[r2SCAN+rVV10] IrBa2N in #122: energy above hull = 29 meV/atom, cohesive energy = 4.79 eV/atom, states at Fermi level = 0.57 per eV per atom, unenhanced Sommerfeld coefficient = 5.36 mJ/(mol K²), density = 6.65 g/cm³, formation energy with spin-orbit coupling = -0.572 eV/atom
[r²SCAN] V2NiRh9 in P4/mmm: energy above hull = 19 meV/atom, cohesive energy = 5.52 eV/atom, states at Fermi level = 0.89 per eV per atom, unenhanced Sommerfeld coefficient = 25.3 mJ/(mol K²), density = 11.29 g/cm³
[r²SCAN] GaMn2 in #139: energy above hull = 51 meV/atom, cohesive energy = 3.24 eV/atom, states at Fermi level = 0.82 per eV per atom, unenhanced Sommerfeld coefficient = 5.79 mJ/(mol K²), density = 6.85 g/cm³ [experiment: GaMn2 (tetragonal DO22, I4/mmm): Sommerfeld coefficient = 15.99 mJ/(mol K²) (polycrystal, fit below 5 K; sample contains unknown impurity, low-temperature specific heat)]
[r²SCAN] Cr3V in #63: energy above hull = 27 meV/atom, cohesive energy = 3.76 eV/atom, states at Fermi level = 0.57 per eV per atom, unenhanced Sommerfeld coefficient = 5.32 mJ/(mol K²), density = 6.67 g/cm³
[r²SCAN] Sn9Al4Ba7 in #42: energy above hull = 9 meV/atom, cohesive energy = 3.53 eV/atom, states at Fermi level = 0.40 per eV per atom, unenhanced Sommerfeld coefficient = 18.8 mJ/(mol K²), density = 5.16 g/cm³, formation energy with spin-orbit coupling = -0.637 eV/atom
[r²SCAN] Pd3Co in #194: energy above hull = 47 meV/atom, cohesive energy = 4.23 eV/atom, states at Fermi level = 1.05 per eV per atom, unenhanced Sommerfeld coefficient = 9.84 mJ/(mol K²), density = 11.02 g/cm³
[r2SCAN+U] BaMo(BO3)2 in P-1: vibrational entropy (50 K) = 19 J/(mol K), vibrational entropy (100 K) = 56 J/(mol K), vibrational entropy (200 K) = 127 J/(mol K), vibrational entropy (298 K) = 185 J/(mol K), vibrational entropy (600 K) = 317 J/(mol K), vibrational entropy (1000 K) = 432 J/(mol K)
[r2SCAN+rVV10] amorphous Si58Al42 oxynitride with 47% N (remark: a learned potential made the glass): vibrational entropy at 300 K = 1.43 k_B per atom, zero-point energy = 102 meV/atom
[r²SCAN] Zn15Pd2Y2 in #166: energy above hull = 6 meV/atom, cohesive energy = 2.40 eV/atom, states at Fermi level = 0.36 per eV per atom, unenhanced Sommerfeld coefficient = 16.0 mJ/(mol K²), density = 7.73 g/cm³
[r²SCAN] SrHfO3 in R-3: vibrational entropy (50 K) = 10.0 J/(mol K), vibrational entropy (100 K) = 32.5 J/(mol K), vibrational entropy (200 K) = 77.0 J/(mol K), vibrational entropy (298 K) = 114.0 J/(mol K), vibrational entropy (600 K) = 191.0 J/(mol K), vibrational entropy (1000 K) = 252.5 J/(mol K) [experiment: SrHfO3 (monoclinic): standard entropy = 113 J/(mol K) (298 K)]
[PBEsol+DMFT] Al3AgNi2 in #156: electronic heat capacity coefficient γ = 7.794 mJ/(mol K²)
[r²SCAN] sulvanite (VCu3S4): isochoric heat capacity (50 K) = 40.8 J/(mol K), isochoric heat capacity (100 K) = 94.4 J/(mol K), isochoric heat capacity (200 K) = 153.6 J/(mol K), isochoric heat capacity (298 K) = 176.0 J/(mol K), isochoric heat capacity (600 K) = 192.8 J/(mol K), isochoric heat capacity (1000 K) = 196.8 J/(mol K)
[r2SCAN+U] Al2NiGeO6 in #146: vibrational entropy (50 K) = 2 J/(mol K), vibrational entropy (100 K) = 17 J/(mol K), vibrational entropy (200 K) = 70 J/(mol K), vibrational entropy (298 K) = 127 J/(mol K), vibrational entropy (600 K) = 268 J/(mol K), vibrational entropy (1000 K) = 387 J/(mol K)
[r2SCAN, harmonic, at constant volume] BeNaN in #64: harmonic heat capacity at 298 K by r2SCAN = 50.1 J/(mol K)
[PBEsol+DMFT] Co4Pt in I4/m, (110) surface, 4.0 Å film: electronic heat capacity coefficient γ = 189.70 mJ/(mol K²)
[r²SCAN] RuTm6O12 in #148: energy above hull = 5 meV/atom, states at Fermi level = 0.17 per eV per atom, unenhanced Sommerfeld coefficient = 7.6 mJ/(mol K²), density = 8.98 g/cm³, net moment without 4f moments = 2 μB per formula unit
[r²SCAN] Nb4TiZr in #10: energy above hull = 71 meV/atom, cohesive energy = 5.95 eV/atom, states at Fermi level = 1.30 per eV per atom, unenhanced Sommerfeld coefficient = 18.42 mJ/(mol K²), density = 7.57 g/cm³
[r²SCAN] Hf6CN in #163: energy above hull = 61 meV/atom, cohesive energy = 7.08 eV/atom, states at Fermi level = 0.68 per eV per atom, unenhanced Sommerfeld coefficient = 12.72 mJ/(mol K²), density = 12.83 g/cm³, formation energy with spin-orbit coupling = -0.762 eV/atom
[r2SCAN+rVV10] CH10AlFN2O6P2 in #63: isochoric heat capacity (50 K) = 28 J/(mol K), isochoric heat capacity (100 K) = 87 J/(mol K), isochoric heat capacity (200 K) = 193 J/(mol K), isochoric heat capacity (298 K) = 260 J/(mol K), isochoric heat capacity (600 K) = 380 J/(mol K), isochoric heat capacity (1000 K) = 455 J/(mol K)
[GGA-PBEsol] MgSc2Al in Fm-3m: lowest optical phonon at the zone centre (negative if imaginary) = 212.3 cm⁻¹, mean linear thermal expansion coefficient at 300 K = 12.55 10⁻⁶/K, mean Grüneisen parameter at 300 K = 1.337, heat capacity at constant pressure at 300 K = 94.76 J/(mol K), entropy at 298.15 K = 114.84 J/(mol K)
[PBEsol+DMFT] RuYLa2Sr in #123: electronic heat capacity coefficient γ = 10.415 mJ/(mol K²)
[PBEsol+DMFT] CoRuZrHf in #216: electronic heat capacity coefficient γ = 17.236 mJ/(mol K²)
[r²SCAN] Ru2CoSc3 in #65: energy above hull = 10 meV/atom, cohesive energy = 5.38 eV/atom, states at Fermi level = 0.49 per eV per atom, unenhanced Sommerfeld coefficient = 6.90 mJ/(mol K²), density = 6.81 g/cm³
[r²SCAN] Co2MnCr in #139: energy above hull = 152 meV/atom, cohesive energy = 4.00 eV/atom, states at Fermi level = 0.74 per eV per atom, unenhanced Sommerfeld coefficient = 6.96 mJ/(mol K²), density = 7.76 g/cm³
[r²SCAN] PtCo4Sc5 in #123: energy above hull = 19 meV/atom, cohesive energy = 4.99 eV/atom, states at Fermi level = 0.35 per eV per atom, unenhanced Sommerfeld coefficient = 8.3 mJ/(mol K²), density = 6.81 g/cm³, formation energy with spin-orbit coupling = -0.507 eV/atom
[PBEsol+DMFT] SnNbS2Se2 in #12: electronic heat capacity coefficient γ = 7.860 mJ/(mol K²)
[r²SCAN] Ti2AuIn in P4/mmm: energy above hull = 36 meV/atom, cohesive energy = 4.16 eV/atom, states at Fermi level = 0.52 per eV per atom, unenhanced Sommerfeld coefficient = 4.88 mJ/(mol K²), density = 9.35 g/cm³, formation energy with spin-orbit coupling = -0.386 eV/atom
[r²SCAN] CsPd2Hg in R-3m: energy above hull = 0.0 meV/atom, cohesive energy = 2.55 eV/atom, states at Fermi level = 0.28 per eV per atom, unenhanced Sommerfeld coefficient = 2.68 mJ/(mol K²), density = 7.58 g/cm³, formation energy with spin-orbit coupling = -0.232 eV/atom
[r²SCAN] ZnNi2Ta2 in #127: energy above hull = 88 meV/atom, cohesive energy = 5.51 eV/atom, states at Fermi level = 0.59 per eV per atom, unenhanced Sommerfeld coefficient = 7.00 mJ/(mol K²), density = 12.69 g/cm³, formation energy with spin-orbit coupling = -0.174 eV/atom
[r2SCAN+rVV10] Yb2EuSbI3 in #123: energy above hull = 30 meV/atom, cohesive energy = 3.57 eV/atom, states at Fermi level = 0.10 per eV per atom, unenhanced Sommerfeld coefficient = 1.68 mJ/(mol K²), density = 6.55 g/cm³, formation energy with spin-orbit coupling = -1.529 eV/atom
[r²SCAN] In3Mg7 in #12: energy above hull = 9 meV/atom, cohesive energy = 2.03 eV/atom, states at Fermi level = 0.38 per eV per atom, unenhanced Sommerfeld coefficient = 9.0 mJ/(mol K²), density = 3.82 g/cm³
[r²SCAN] Ba3LaTc2O9 in P63/mmc: energy above hull = 18 meV/atom, cohesive energy = 5.87 eV/atom, states at Fermi level = 0.44 per eV per atom, unenhanced Sommerfeld coefficient = 15.5 mJ/(mol K²), density = 6.35 g/cm³